DFT-r2SCAN run on Ba6InAl (I4/mmm, No. 139) finished: ρλ along the worst axis = 177 ×10⁻¹⁶ Ω m²